First-principles data

We ran HSE06 on Li7Ga in No. 2 and found that its cell volume V is 142.3 Å³, its number of atoms in the cell is 8 and its volume per atom is 17.78 Å³.

We ran HSE06 on Li2SiSe3 in No. 9 and found that its unit cell volume is 550.1 Å³ and its number of atoms in the cell is 24.